C24H22N4O8S2 (space group P-1) / r2SCAN+rVV10 / cell volume (Z = 1): 571.8 Å³ / volume per atom: 9.530 Å³
NaO (space group P-62m) / DFT (PBE) / cell volume (12 atoms): 155.1 Å³
PbSn4S5 (space group C2/m) / DFT (PBEsol) / cell volume (Z = 2): 481.3 Å³
ZrAgRbF6 (space group P312) / DFT (PBEsol) / cell volume: 180.6 Å³ / number of atoms in the cell: 9
NaAlSe2 (space group R-3m) / DFT (PBEsol) / cell volume (hexagonal axes, Z = 3): 248.4 Å³ / volume per atom: 20.70 Å³
PdTa7Te (space group P4/nmm) / rev-vdW-DF2 / cell volume: 336.6 Å³ / number of atoms in the cell: 18
β-VAg3O4 / MACE-MPA-0+D3(BJ) (machine-learned potential) / cell volume: 250.4 Å³ / number of atoms in the cell: 16
Ga3PAsSb (space group Cmc2_1) / DFT (r2SCAN) / cell volume: 569.6 Å³ / number of atoms in the cell: 24
Al2Rh3Nb (space group P4/mmm) / DFT (PBEsol) / cell volume (6 atoms): 83.19 Å³ / volume per atom: 13.87 Å³
SnPb2SrTe3S (space group Pm) / PET-MAD-S 1.6 (machine-learned potential) / cell volume (Z = 1): 269.3 Å³ / volume per atom: 33.66 Å³
Ni2PdCo5 (space group R3m) / MACE-MPA-0 (machine-learned potential) / cell volume (hexagonal axes): 279.0 Å³ / number of atoms in the cell: 24 / volume per atom: 11.62 Å³
HfNbO4 (space group Pmmn) / DFT (r2SCAN) / cell volume (12 atoms): 130.1 Å³ / volume per atom: 10.84 Å³
Ti2N2O (space group Cmc2_1) / DFT (PBEsol) / cell volume (Z = 4): 325.3 Å³ / volume per atom: 16.27 Å³
Li3NO4 (space group Pnma) / DFT (LDA) / cell volume: 272.6 Å³ / number of formula units Z: 4
SiGeN2O (space group P1) / r2SCAN+D3(BJ)-ATM / cell volume: 121.1 Å³ / number of formula units Z: 2
CuAl3As2S2 (space group P-4m2) / DFT (LDA) / cell volume (8 atoms): 159.1 Å³
Ir3GdB4 (space group P6_3/m) / PBE+U / cell volume (16 atoms): 185.6 Å³
MgZnO2 (space group P-6m2) / DFT (r2SCAN) / cell volume: 44.58 Å³ / number of atoms in the cell: 4
Nb2FeO6 (space group P4_2/mnm) / CHGNet 0.3.0 (machine-learned potential) / cell volume: 217.8 Å³ / number of atoms in the cell: 18
KCu3Cd(CN)6 (space group P312) / DFT (r2SCAN) / cell volume (17 atoms): 317.6 Å³ / volume per atom: 18.68 Å³
wurtzite-derived Mg2SbN3 (space group Cmc21) / PET-OMAD-S (machine-learned potential) / cell volume: 325.6 Å³ / number of atoms in the cell: 24
PbF2 (space group Fm-3m) / revPBE / cell volume: 224.0 Å³ / number of formula units Z: 4 / volume per atom: 18.67 Å³
Zn2BaSi2 (space group I4/mmm) / r2SCAN+SOC / cell volume (10 atoms): 204.3 Å³ / volume per atom: 20.43 Å³
ScNaSSe (space group R3m) / optB88-vdW / cell volume (hexagonal axes, Z = 3): 259.8 Å³